Simulation summary

Crystal; Symmetry; Functional; Remark; Result
cubic KInBr2; Fm-3m; r²SCAN+rVV10; -; "cell volume 487.4 Å³; number of atoms in the cell 16"
rock-salt tantalum carbide; Fm-3m; DFT (PBE); -; "unit cell volume (8 atoms) 88.42 Å³; volume per atom 11.05 Å³"
Cu2HgTiS4; I-42m; HSE06 hybrid DFT; -; "unit cell volume 326.5 Å³; number of formula units Z 2; volume per atom 20.40 Å³"
tetragonal SI2 (sulfur diiodide); P42/mnm; DFT-LDA; -; "cell volume 194.5 Å³; number of formula units Z 2"
tetragonal Ge2HfSnO6; P4/m; MACE-MPA-0 (machine-learned potential); -; "unit cell volume 128.7 Å³; number of formula units Z 1"
tetradymite-type Hf2PTe2; -; r2SCAN meta-GGA; -; "unit cell volume (hexagonal axes) 385.1 Å³; number of atoms in the cell 15"
brookite TiO2; Pbca; Buckingham (force field); -; "unit cell volume 253.6 Å³; number of atoms in the cell 24"
cubic MgHg3Se4; P-43m; r²SCAN+rVV10; -; "cell volume V 225.8 Å³; number of formula units Z 1; volume per atom 28.22 Å³"
orthorhombic KSCN (potassium rhodanide); Pbcm; r2SCAN meta-GGA; -; "unit-cell volume 334.6 Å³; number of atoms in the cell 16"
tetragonal BaMnGe; P4/nmm; MACE-MPA-0 (machine-learned potential); doubtful: it relaxed to a cell whose proportions differ from the given one's by over 8%; cell volume (6 atoms) 178.7 Å³
trigonal CsKPtC2; P3m1; HSE12+SOC; -; "volume of the unit cell (5 atoms) 135.6 Å³; volume per atom 27.12 Å³"
orthorhombic BaY15Pt16P16; Fmm2; r2SCAN meta-GGA; -; "cell volume V 3711 Å³; number of formula units Z 4"